With HSE06, we obtain for Ga2Ni5Te4 (space group P-3m1) a calculated bandgap energy of 0.00 eV.
With HSE06, we obtain for a random substitutional alloy of BN0.077As0.923 (space group F-43m) a calculated E_gap with SO coupling of 1.39 eV.